formula  symmetry  theory  result
hexagonal ScOsGe  P-62m  r2SCAN  unit cell volume (Z = 3) 144.5 Å³
rhombohedral Hg2AuSbF6  R-3  r2SCAN+rVV10  unit cell volume (hexagonal axes, 30 atoms) 457.8 Å³
Li2TlP  Fm-3m  PBEsol  unit cell volume (16 atoms) 275.2 Å³; volume per atom 17.20 Å³
hexagonal AlB2 (aluminum diboride)  P6/mmm  MACE-MPA-0 (machine-learned potential)  unit cell volume 25.19 Å³; number of formula units Z 1
tetragonal Ta3NbW2Zn2  I4mm  PBEsol  unit cell volume 257.7 Å³; number of formula units Z 2; volume per atom 16.10 Å³
Rh4Bi3PS4  R3  r2SCAN  unit cell volume (hexagonal axes, 36 atoms) 675.7 Å³
monoclinic Ag3POTe3  Cm  MACE-MPA-0 (machine-learned potential)  unit cell volume (Z = 2) 441.7 Å³
trigonal Al2SeS  P-3m1  r2SCAN+D3(BJ)  unit cell volume 186.6 Å³; number of atoms in the cell 8
ZnTa2O6  R3  r2SCAN  unit cell volume (hexagonal axes) 327.0 Å³; number of atoms in the cell 27
tetragonal K2GeCl6  I4/m  PBEsol  unit cell volume 458.3 Å³; number of formula units Z 2
tetragonal Pb3Ti2O7  I4/mmm  PBE  unit cell volume 330.1 Å³; number of atoms in the cell 24
monoclinic Cu2HgSiTeS3  Cm  r2SCAN  unit cell volume 340.3 Å³; number of atoms in the cell 16